Calculated properties

1. zinc-blende AlP (space group F-43m): r2SCAN meta-GGA unit cell volume 164.4 Å³, number of formula units Z 4
2. alpha-V2C: PBE0 cell volume V (Z = 4) 126.2 Å³, volume per atom 10.52 Å³
3. wurtzite CdTe (space group P63mc): r2SCAN meta-GGA cell volume 141.1 Å³, number of formula units Z 2
4. YCo2Ga (space group Fm-3m): r2SCAN meta-GGA unit cell volume (Z = 4) 247.0 Å³
5. PaU2O8 (space group Pmma): r2SCAN meta-GGA unit cell volume (Z = 2) 341.0 Å³
6. cubic MnCd3Te4 (manganese cadmium telluride) (space group P-43m, No. 215): DFT (PBEsol) (remark: not the ground state) volume of the unit cell (Z = 1) 263.9 Å³
7. 4H-Ag (space group P63/mmc): DFT (PBE) cell volume V (4 atoms) 71.45 Å³
8. ZnSiN2 (space group R-3m): DFT (PBE) unit cell volume (hexagonal axes) 105.7 Å³, number of formula units Z 3, volume per atom 8.806 Å³
9. A15 V3Sb: PET-OMat-S (machine-learned potential) volume of the unit cell 120.1 Å³, number of atoms in the cell 8
10. rhombohedral RbLaS2 (rubidium lanthanum sulfide) (space group R-3m, No. 166): r2SCAN meta-GGA unit cell volume (hexagonal axes) 370.7 Å³, number of formula units Z 3
11. MoO2Cl2 (space group Fmm2): r²SCAN+rVV10 volume of the conventional unit cell 417.2 Å³, number of formula units Z 4
12. trigonal Sr3Cu2Zn2Sb4 (strontium copper zinc antimonide) (space group P-3m1, No. 164): DFT-LDA unit-cell volume 274.2 Å³, number of atoms in the cell 11, volume per atom 24.93 Å³